cubic ThO2(111)/cubic GaP(111)B heterojunction, fit 2 | r2SCAN+rVV10 with HSE06 band edges | valence offset (film less substrate): -2.68 eV | conduction offset (film less substrate): 1.14 eV
triclinic Ba2ZnSc(BO3)3 [P-1, triclinic] | r²SCAN | rms displacement along one axis at 0 K (Ba): 0.037 Å | rms displacement along one axis at 0 K (Zn): 0.045 Å | rms displacement along one axis at 0 K (Sc): 0.041 Å | rms displacement along one axis at 0 K (B): 0.053 Å | rms displacement along one axis at 0 K (O): 0.060 Å
orthorhombic SrCaMnTe3 [Cmcm, orthorhombic] | r2SCAN+rVV10 | electron density of states mass: 0.58 m_e | effective density of conduction states at 300 K: 1.1e+19 per cm³ | distance to the next conduction band of its spin: 0.26 eV | hole mass: 2.3 m_e | hole density of states mass: 3.3 m_e | effective density of valence states at 300 K: 1.5e+20 per cm³
triclinic Fe4OF6 [P-1, triclinic] | r2SCAN+U | energy above hull: 37 meV/atom | density: 4.62 g/cm³
monoclinic Sc2Mn3Al [C2, monoclinic] | r²SCAN | shear modulus: 59 GPa | Young's modulus: 138 GPa
triclinic copper selenite [P-1, triclinic], at 2 GPa | r2SCAN+D3(BJ) (remark: not the ground state) | lattice constant a: 3.696 Å | lattice constant b: 5.405 Å | lattice constant c: 6.838 Å | density: 4.923 g/cm³ | mean distance to the nearest neighbour: 1.755 Å | shortest distance from O to its first shell of neighbours: 1.677 Å
P63/m Nb3S4(10-10) on Fm-3m PbSe(100) | r2SCAN+rVV10 (remark: this method failed a lab check: work of separation) | work of separation: 0.96 J/m²
tetragonal ditantalum silicide [I4/mcm, tetragonal], -1.2% uniaxial strain along [100] | MACE-MPA-0 (machine-learned potential) | volume: 16.1 Å³/atom
tetragonal CsRbOsO4 [I-4, tetragonal] | HSE06 | bulk modulus: 14 GPa
SiO2(001) (P4_12_12)/monoclinic TaON(100) | r2SCAN+rVV10 | work of separation: 2.93 J/m² | shortest distance across: 1.65 Å | interface dipole: 1.10 eV
ScSbTe3 [R3m], temperature: 300 | Boltzmann equation in PET-MAD, on a structure that the potential relaxed and DFT didn't | share of the lattice thermal conductivity that is tunnelling between modes at 300 K by the Boltzmann equation in a learned potential: 4.75 % | share of the heat-carrying phonons' scattering that is by four-phonon collisions at 300 K by the Boltzmann equation in a learned potential: 10.5 % | free path beyond which half of the heat is carried at 300 K by the Boltzmann equation in a learned potential: 18.6 nm | lattice thermal conductivity along a at 300 K by the Boltzmann equation in a learned potential: 2.40 W/(m K) | lattice thermal conductivity along b at 300 K by the Boltzmann equation in a learned potential: 2.40 W/(m K) | lattice thermal conductivity along c at 300 K by the Boltzmann equation in a learned potential: 0.65 W/(m K)
isoferroplatinum (FePt3), +1.5% uniaxial strain along [110] | HSE06 (remark: not the ground state) | calculated band gap: 0.00 eV